PBEsol gives Ti3OsIr in P4mm a formation enthalpy of -0.70 eV per atom.
r2SCAN+rVV10 gives Zn(0001) on Sc2O3(110) (bixbyite structure) (remark: this method failed a lab check: a work of adhesion's change between two substrates) a W_sep of 0.78 J/m^2, a min(W_sep, 2γ_metal) of 0.78 J/m^2 and a contact angle of 69 deg.
HSE06 gives Ba₃Cu₂Zn₂P₄ in P3̄m1, No. 164 a calculated electronic band gap of 0.30 eV.
r²SCAN gives the (0001) SnV₂O₆ surface in P3̄1m, No. 162 (top layer half a plane of Sn, then 3 O) a vacuum work function of 5.03 eV.